r²SCAN+U+rVV10 run on NiHfCl6 (P-31c) finished: volume = 24.0 Å³ per atom
DFT-r2SCAN run on Pd₂SnTe (P6̄m2) finished: states at the Fermi level per eV per atom of its element (Pd 4d) = 0.21, states at the Fermi level per eV per atom of its element (Sn 5s) = 0.11, states at the Fermi level per eV per atom of its element (Sn 5p) = 0.22, states at the Fermi level per eV per atom of its element (Te 5s) = 0.042, states at the Fermi level per eV per atom of its element (Te 5p) = 0.50
DFT-HSE06 run on ZnAlSbTe (P3m1) finished: calculated least direct gap = 1.88 eV
r²SCAN+rVV10 run on amorphous Al77Y12K11 oxide (remark: a learned potential made the glass; this method failed its lab check; its conductivities tend to be low) finished: Allen-Feldman thermal conductivity at 300 K = 1.05 W/(m K), thermal diffusivity at 300 K = 0.475 mm²/s
DFT-PBEsol run on CaLaZnTaO₆ (Cm) finished: mean distance from the Ta site to its 6 nearest neighbours = 1.981 Å
r²SCAN+rVV10 run on K₃PmHo₂S₆ (C2/m) (remark: 4f levels left out) finished: energy above hull = 3 meV/atom, density = 4.22 g/cm³
r²SCAN+rVV10 run on melt-quenched amorphous S₃₃Sb₃₁Se₂₅Ge₁₁ (remark: a learned potential made the glass; this method failed its lab check; its conductivities tend to be low) finished: Allen-Feldman thermal conductivity (100 K) = 0.145 W/(m K), Allen-Feldman thermal conductivity (150 K) = 0.156 W/(m K), Allen-Feldman thermal conductivity (200 K) = 0.161 W/(m K), Allen-Feldman thermal conductivity (250 K) = 0.164 W/(m K), Allen-Feldman thermal conductivity (400 K) = 0.167 W/(m K), Allen-Feldman thermal conductivity (500 K) = 0.168 W/(m K)
r²SCAN+rVV10 run on C12H18O5 (Pc) finished: electron mass (at 8° from the normal to the bc plane) = 3.5 m_e, electron mass (at 8° from c) = 14 m_e
PBEsol+SOC run on Co₃Pd (P6̄m2), in the ferromagnetic phase finished: density of states within about 0.2 eV of the Fermi level = 0.997 states/eV per atom, largest spin moment on one atom = 1.726 μB, largest orbital moment on one atom, in size = 0.089 μB
DFT-r2SCAN run on SrNiRuB2 (I-4m2) finished: plasma frequency = 1.72 eV, rms Fermi velocity = 3.76 ×10⁵ m/s, resistivity times mean free path = 65.9 ×10⁻¹⁶ Ω m², lowest plasma frequency = 1.18 eV, highest plasma frequency = 1.94 eV, resistivity times mean free path along best axis = 53.7 ×10⁻¹⁶ Ω m²
DFT-r2SCAN run on Pm3AgO6 (P-1) (remark: 4f levels left out) finished: energy above hull = 0.0 meV/atom, density = 7.21 g/cm³
DFT-r2SCAN run on nadorite (PbSbO₂Cl) finished: bulk modulus = 56 GPa